DFT results

Ag₁₂Al₄Ge₁₆Mg₁₃ (I-43m) was studied in DFT-PBEsol, where its ΔHf equals -0.01 eV atom⁻¹.